DFT results

Q: What does PBE+U give for FeCrSiO5 (C2/c)?
A: The volume of the unit cell is 364.2 Å³ and the number of atoms in the cell is 32.